Simulation summary

HgMg2SeTe2 (I-4m2); DFT (PBE); unit-cell volume 389.8 Å³; number of formula units Z 2
Zr3HfO8 (Amm2); SevenNet-l3i5 (machine-learned potential); unit-cell volume 279.2 Å³; number of atoms in the cell 24; volume per atom 11.63 Å³
K4PdPtS4 (Cm); PET-OMAD-S (machine-learned potential); unit-cell volume (Z = 2) 486.9 Å³
LaZnSi2 (P2_1/m); DFT (PBEsol); unit-cell volume 154.8 Å³; number of formula units Z 2; volume per atom 19.36 Å³
AgHgAsS3 (Cc); PET-OMAD-S (machine-learned potential); unit-cell volume 516.0 Å³; number of atoms in the cell 24; volume per atom 21.50 Å³
Pt2Br3F5 (P2/c); r2SCAN+rVV10; unit-cell volume (20 atoms) 364.2 Å³
Cu3In2AlO6 (P6_3/mcm); r2SCAN+U; unit-cell volume 297.4 Å³; number of atoms in the cell 24; volume per atom 12.39 Å³
NaLiO (C2/m); DFT (r2SCAN); unit-cell volume (Z = 12) 404.3 Å³